We ran HSE06 on pretulite (scandium orthophosphate) and found that its conventional cell volume is 251.8 Å³, its number of formula units Z is 4 and its volume per atom is 10.49 Å³.

We ran PET-MAD-S 1.6 (machine-learned potential) on MoAsP (space group Cm) and found that its volume of the conventional unit cell (Z = 4) is 191.8 Å³ and its volume per atom is 15.98 Å³.

We ran PBEsol on CuCsCl₂ (space group R3̄m) (remark: doubtful: two programs disagree under PBEsol) and found that its unit cell volume (hexagonal axes, Z = 3) is 532.1 Å³.

We ran PBE on ordered HgTe₀.₅S₀.₅ (space group Imma) and found that its volume of the unit cell is 723.2 Å³, its number of atoms in the cell is 16 and its volume per atom is 45.20 Å³.

We ran PBE+D3(BJ) on Cu3Zn3OS5 (space group P3m1) and found that its unit-cell volume (12 atoms) is 209.0 Å³.

We ran HSE06 on VTiN (space group P4/nmm) and found that its volume of the unit cell (Z = 2) is 64.79 Å³ and its volume per atom is 10.80 Å³.

When Ag₂RaGeS₄ (space group Ama2) is calculated with r2SCAN+rVV10, the unit cell volume (32 atoms) is 797.1 Å³.

When Cu₂SrGeS₄ (space group P3₂21) is calculated with SevenNet-l3i5 (machine-learned potential), the unit cell volume (Z = 3) is 507.2 Å³ and the volume per atom is 21.14 Å³.